Computed values

Task: estimate the PBE+D3(BJ) result for NbW3Se8 in Pmm2.
Answer: volume of the unit cell 241.2 Å³ and number of formula units Z 1

Task: estimate the GGA-PBEsol result for BeCdSn2As4 in I-42m.
Answer: unit cell volume 394.3 Å³ and number of atoms in the cell 16

Q: What does WC give for Ga4P3Sb in Amm2?
A: The unit cell volume is 360.0 Å³, the number of formula units Z is 2 and the volume per atom is 22.50 Å³.

Task: estimate the GGA-PBE result for Sc3Ga2AlN6 in Cm.
Answer: unit cell volume 306.0 Å³ and number of formula units Z 2

Q: What does r2SCANh give for Zn16Nb7SbN24 in Pm?
A: The cell volume V is 602.9 Å³, the number of atoms in the cell is 48 and the volume per atom is 12.56 Å³.

Task: estimate the PET-MAD-S 1.6 (machine-learned potential) result for Sn3Ge5Si6 in Cm.
Answer: unit cell volume 665.5 Å³, number of formula units Z 2 and volume per atom 23.77 Å³

Task: estimate the r²SCAN result for Sr2Pt4GeSi3 in P-4m2.
Answer: conventional cell volume 186.5 Å³, number of atoms in the cell 10 and volume per atom 18.65 Å³

Q: What does r²SCAN give for Fe2Co in C2/m?
A: The unit cell volume is 206.8 Å³ and the number of atoms in the cell is 18.